BaWC₂ (space group Pnma); r²SCAN+rVV10; volume of the conventional unit cell (Z = 4): 256.5 Å³; volume per atom: 16.03 Å³
ZrB (space group Cmcm); r2SCAN; volume of the conventional unit cell (Z = 4): 108.4 Å³
TiCuAl₂ (space group Imm2); PET-OMat-S (machine-learned potential); volume of the conventional unit cell (Z = 2): 121.1 Å³
Sr₅Cu₁₂HgSi₆Se₂₄ (space group C2); r2SCAN; volume of the conventional unit cell (96 atoms): 2288 Å³
Ti2TaPt5 (space group P4/mmm); r2SCAN; volume of the conventional unit cell: 123.8 Å³; number of formula units Z: 1
PtTi (space group Pnma); PET-OMAD-S (machine-learned potential); volume of the conventional unit cell (Z = 4): 121.3 Å³
SnGeSc₂Te₅ (space group Cm); PET-MAD-S 1.6 (machine-learned potential); volume of the conventional unit cell: 553.0 Å³; number of formula units Z: 2
Mg₈Mo₅Pd₇ (space group P4/mmm); PBEsol; volume of the conventional unit cell (Z = 1): 310.8 Å³; volume per atom: 15.54 Å³
Li₂AgAsS₄ (space group I4̄); r2SCAN; volume of the conventional unit cell (Z = 2): 341.4 Å³
Fe₄Ni₄C (space group I4/mmm); r2SCAN; volume of the conventional unit cell: 193.1 Å³; number of formula units Z: 2
GeCN₃H₆I₃ (space group P2₁/c); r²SCAN+rVV10; volume of the conventional unit cell (56 atoms): 1012 Å³; volume per atom: 18.07 Å³
ZrRuIrAl (space group F4̄3m); PET-OMat-S (machine-learned potential); volume of the conventional unit cell (16 atoms): 251.6 Å³